r2SCAN+rVV10 run on Gd2TeSe2 in Immm finished: occupied Te 5p band centre relative to the VBM = -1.30 eV, Se 4p orbital occupancy per atom = 4.6, occupied Se 4p band centre relative to the VBM = -2.01 eV
r2SCAN+rVV10 run on Ag2HgSnTeS3 in Cm finished: occupied S 3p band centre relative to the VBM = -3.35 eV
r2SCAN+rVV10 run on monoclinic Ba₂GeTe₂Se₂ in P2₁/m finished: occupied Te 5s band centre relative to the VBM = -10.30 eV, Te 5p orbital occupancy per atom = 4.8, occupied Te 5p band centre relative to the VBM = -1.63 eV, Se 4p orbital occupancy per atom = 4.9, occupied Se 4p band centre relative to the VBM = -2.25 eV
r2SCAN+rVV10 run on monoclinic Rb₂InHCl₆ in Cm finished: occupied H 1s band centre relative to the VBM = -5.54 eV, Cl 3p orbital occupancy per atom = 5.5, occupied Cl 3p band centre relative to the VBM = -1.14 eV
r2SCAN+rVV10 run on NpHI2 in Cm finished: occupied I 5p band centre relative to the VBM = -2.79 eV
r2SCAN run on orthorhombic DyAsTe in Pnma finished: occupied Te 5s band centre relative to the VBM = -11.25 eV, Te 5p orbital occupancy per atom = 4.4, occupied Te 5p band centre relative to the VBM = -2.78 eV
r2SCAN+rVV10 run on triclinic BaAu₂SiSeS₃ in P1 finished: occupied Se 4p band centre relative to the VBM = -3.43 eV, S 3p orbital occupancy per atom = 4.8, occupied S 3p band centre relative to the VBM = -3.82 eV
r2SCAN+rVV10 run on Cs2AgGdBr6 in Fm-3m finished: occupied Gd 4f band centre relative to the VBM = -4.23 eV, Br 4p orbital occupancy per atom = 5.5, occupied Br 4p band centre relative to the VBM = -1.88 eV
r2SCAN+rVV10 run on monoclinic BaUI₆ in Cc finished: occupied I 5p band centre relative to the VBM = -1.88 eV
r2SCAN+rVV10 run on trigonal TlAgTcCl₆ in P3̄1c finished: occupied Tc 4d band centre relative to the VBM = -3.35 eV, Cl 3p orbital occupancy per atom = 5.4, occupied Cl 3p band centre relative to the VBM = -2.86 eV
r2SCAN+rVV10 run on monoclinic BaGeSe₃ in C2/m finished: occupied Se 4p band centre relative to the VBM = -1.92 eV
r2SCAN+rVV10 run on triclinic C₁₃H₂₁Cl₂Ir in P1̄ finished: occupied Cl 3p band centre relative to the VBM = -2.43 eV